According to HSE06+SOC, the junction between In0.4375Ga0.5625As0.625Sb0.375 and InAs0.3125P0.6875 on InAs(001) has a CBO (InAs0.3125P0.6875 − In0.4375Ga0.5625As0.625Sb0.375) of 0.0370 eV, a VBO (In0.4375Ga0.5625As0.625Sb0.375 − InAs0.3125P0.6875) of 0.494 eV, a calculated band gap E_g of In0.4375Ga0.5625As0.625Sb0.375 of 0.239 eV and a calculated band gap E_g of InAs0.3125P0.6875 of 0.770 eV.
According to HSE06+SOC, mobile holes (h⁺) in AgF3Zn in R-3c, rhombohedral (remark: The holes are so heavy that they may hop rather than move in bands, which the calculation assumes) has a peak relaxation-time-normalized power factor at 300 K of 18 ×10¹⁰ W/(m K² s), a peak relaxation-time-normalized power factor at 600 K of 16 ×10¹⁰ W/(m K² s) and a peak relaxation-time-normalized power factor at 900 K of 14 ×10¹⁰ W/(m K² s).
According to r²SCAN+rVV10, tetragonal Zr3Ge (110)/bcc W (110) has an ideal work of separation of 4.53 J/m2, a shortest interatomic distance across the interface of 2.60 Å and a junction contact potential of -1.22 eV.
At the r2SCAN level, Hf2Mg2Sc3 in Cmmm, orthorhombic shows a volume of 23.5 Å^3/atom.